DFT results

| Compound | Space group | Functional | Theoretical electronic band gap [eV] |
|---|---|---|---|
| K$_4$MgPtS$_4$ | Pccm | HSE | 2.22 |